{"compound": "Ba2BiCoO5", "space_group": "Cmc21, No. 36", "method": "r2SCAN+U", "hole mass (along b) [m_e]": 4.8, "hole mass (along a) [m_e]": 11, "hole mass (along c) [m_e]": 29}
{"compound": "Rb5ErMo4O16", "space_group": "P2/c, No. 13", "method": "r²SCAN", "hole mass (along b) [m_e]": 8.6, "hole mass (at 2° from c) [m_e]": 10}
{"compound": "Ir2Se3", "space_group": "R-3c, No. 167", "method": "r²SCAN", "hole mass (in the ab plane) [m_e]": 0.77, "hole mass (along c) [m_e]": 0.49}
{"compound": "atacamite (Cu2(OH)3Cl)", "method": "r²SCAN", "hole mass (along b) [m_e]": 5.2, "hole mass (along c) [m_e]": 5.3, "hole mass (along a) [m_e]": 34}
{"compound": "Na2ZnV2O7", "space_group": "P-421m, No. 113", "method": "r²SCAN", "hole mass (in the ab plane) [m_e]": 6.5, "hole mass (along c) [m_e]": 3.2}
{"compound": "TlCl4", "space_group": "C2/m, No. 12", "method": "r2SCAN+rVV10", "hole mass (at 2° from [10−1]) [m_e]": 4.3, "hole mass (at 19° from [101]) [m_e]": 19, "hole mass (along b) [m_e]": 29}
{"compound": "K2TiBr4F2", "space_group": "C2/m, No. 12", "method": "r2SCAN+rVV10", "hole mass (at 19° from [101]) [m_e]": 0.74, "hole mass (at 18° from [10−1]) [m_e]": 2.6, "hole mass (along b) [m_e]": 2.9}
{"compound": "Rb2KTbF6", "space_group": "P21/c, No. 14", "method": "r²SCAN", "hole mass (along b) [m_e]": 31}
{"compound": "Na2Mn2S3", "space_group": "C2/c", "method": "r²SCAN", "hole mass (at 9° from c) [m_e]": 1.9, "hole mass (at 9° from the normal to the bc plane) [m_e]": 5.7, "hole mass (along b) [m_e]": 10}
{"compound": "KZrSe2F", "space_group": "P21/m, No. 11", "method": "r2SCAN+rVV10", "hole mass (along b) [m_e]": 0.17, "hole mass (at 2° from c) [m_e]": 3.4, "hole mass (at 2° from the normal to the bc plane) [m_e]": 39}
{"compound": "BiI2Cl", "space_group": "C2/m", "method": "r2SCAN+rVV10", "hole mass (at 14° from [10−1]) [m_e]": 0.50, "hole mass (at 12° from [101]) [m_e]": 1.3, "hole mass (along b) [m_e]": 1.6}
{"compound": "Sr2ZrVO6", "space_group": "P-1, No. 2", "method": "r2SCAN+U", "hole mass (at 2° from the normal to the ab plane) [m_e]": 4.8, "hole mass (at 2° from [1−10]) [m_e]": 7.8}
{"compound": "CrSbBr6", "space_group": "C2, No. 5", "method": "r2SCAN+U+rVV10", "hole mass (at 14° from the normal to the bc plane) [m_e]": 1.5, "hole mass (along b) [m_e]": 3.7, "hole mass (at 14° from c) [m_e]": 5.7}
{"compound": "Rb3BrCl2", "space_group": "Immm", "method": "r2SCAN+rVV10", "hole mass (along b) [m_e]": 2.5, "hole mass (along a) [m_e]": 3.0, "hole mass (along c) [m_e]": 28}
{"compound": "LiAgCuBr4", "space_group": "Imma, No. 74", "method": "r2SCAN+rVV10", "hole mass (along b) [m_e]": 1.5, "hole mass (along a) [m_e]": 11, "hole mass (along c) [m_e]": 13}
{"compound": "CsK2Na3Cl6", "space_group": "C2/m, No. 12", "method": "r2SCAN+rVV10", "hole mass (along c) [m_e]": 0.93, "hole mass (along b) [m_e]": 4.3, "hole mass (normal to the bc plane) [m_e]": 30}